First-principles data

[PBEsol] Mg3Zn3S2Se4 [P3m1]: elastic stiffness coefficient c13 = 39.19 GPa, elastic stiffness coefficient c33 = 100.7 GPa, elastic stiffness coefficient c44 = 16.81 GPa, isotropic Poisson ratio (VRH) = 0.342, longitudinal sound speed in the polycrystalline material = 4.731 km s⁻¹, polycrystalline shear wave velocity = 2.317 km s⁻¹
[LDA] ScInPbBr6 [P312]: elastic stiffness coefficient c13 = 16.00 GPa, elastic stiffness coefficient c33 = 23.47 GPa, elastic stiffness coefficient c44 = 7.93 GPa, isotropic Poisson ratio (VRH) = 0.393, longitudinal sound speed in the polycrystalline material = 2.489 km s⁻¹, polycrystalline shear wave velocity = 1.047 km s⁻¹
[SG4] Mg2SnTe4 [I-42m]: elastic stiffness coefficient c13 = 19.85 GPa, elastic stiffness coefficient c33 = 32.02 GPa, elastic stiffness coefficient c44 = 16.05 GPa, isotropic Poisson ratio (VRH) = 0.297, longitudinal sound speed in the polycrystalline material = 2.549 km s⁻¹, polycrystalline shear wave velocity = 1.370 km s⁻¹
[SG4] CsRbLi2Te2 [P4mm]: elastic stiffness coefficient c13 = 10.99 GPa, elastic stiffness coefficient c33 = 24.14 GPa, elastic stiffness coefficient c44 = 7.28 GPa, isotropic Poisson ratio (VRH) = 0.252, longitudinal sound speed in the polycrystalline material = 2.726 km s⁻¹, polycrystalline shear wave velocity = 1.569 km s⁻¹
[HISS] WMnAl [I4mm]: elastic stiffness coefficient c13 = 151.8 GPa, elastic stiffness coefficient c33 = 347.3 GPa, elastic stiffness coefficient c44 = 133.6 GPa, isotropic Poisson ratio (VRH) = 0.245, longitudinal sound speed in the polycrystalline material = 6.131 km s⁻¹, polycrystalline shear wave velocity = 3.563 km s⁻¹
[r2SCAN] CdPt2Al [P4/mmm]: elastic stiffness coefficient c13 = 146.6 GPa, elastic stiffness coefficient c33 = 225.5 GPa, elastic stiffness coefficient c44 = 54.28 GPa, isotropic Poisson ratio (VRH) = 0.363, longitudinal sound speed in the polycrystalline material = 4.158 km s⁻¹, polycrystalline shear wave velocity = 1.928 km s⁻¹
[PBEsol] Sc2InAlN4 [R3m]: elastic stiffness coefficient c13 = 99.17 GPa, elastic stiffness coefficient c33 = 439.2 GPa, elastic stiffness coefficient c44 = 120.8 GPa, isotropic Poisson ratio (VRH) = 0.238, longitudinal sound speed in the polycrystalline material = 8.428 km s⁻¹, polycrystalline shear wave velocity = 4.943 km s⁻¹
[PBEsol] Zn7S4Se3 [R3m]: elastic stiffness coefficient c13 = 42.48 GPa, elastic stiffness coefficient c33 = 135.7 GPa, elastic stiffness coefficient c44 = 26.63 GPa, isotropic Poisson ratio (VRH) = 0.309, longitudinal sound speed in the polycrystalline material = 4.899 km s⁻¹, polycrystalline shear wave velocity = 2.576 km s⁻¹